DFT results

According to r²SCAN, Y₃PdAl₃Si₂ in P-62m has an ε″ (interband, 3 eV) of 19 and an ε″ (interband, 5 eV) of 8.5. According to r²SCAN, AuTa₂S₄ in Imm2 has an elastic stiffness C11 of 150 GPa, an elastic stiffness C12 of 34.1 GPa, an elastic stiffness C13 of 30.1 GPa, an elastic stiffness C22 of 189 GPa, an elastic stiffness C23 of 28.3 GPa and an elastic stiffness C33 of 148 GPa. According to r2SCAN with HSE06 band edges, Au on Ta's site in B-Ta2O5 in C2/c has a (+/0) level relative to the valence band maximum of 0.98 eV, a (+/0) level's depth below the conduction band minimum of 3.71 eV, a (0/−) level relative to the valence band maximum of 2.15 eV, a (0/−) level's depth below the conduction band minimum of 2.55 eV, a (−/2−) level relative to the valence band maximum of 2.29 eV and a (−/2−) level's depth below the conduction band minimum of 2.40 eV. At the r2SCAN+rVV10 shifted to the HSE06 gap level, W₂TeSeS₂ in P3m1 shows a long-wavelength refractive index of 3.66, a high-frequency dielectric constant of 13.4, a refractive index at 589 nm of 4.05, a long-wavelength Δn of 0.815, a birefringence (λ = 589 nm) of 0.900 and a threshold energy for direct absorption of 1 per micrometer of 1.18 eV. According to r²SCAN, UPd₅Al₂ in I4/mmm has a net magnetic moment μ of 0.32 μB per atom. At the r2SCAN+U level, Bi5CoFe4O15 in P1 shows a shear modulus G of 30.5 GPa, a modulus of elasticity of 80.9 GPa, a Poisson's ratio ν of 0.33, a crystal density of 7.71 g cm⁻³, a bulk modulus B of 70.3 GPa and an A^U of 11. At the HSE06 level, a (010) slab of BaGa₂SiS₆ in P1 (S-terminated, with Ga beneath, from the bulk band edges) shows a conduction band minimum below the vacuum level of 3.87 eV. At the r²SCAN level, NbMn6Ge6 in P6/mmm shows a ΔEf of -0.19 eV atom⁻¹.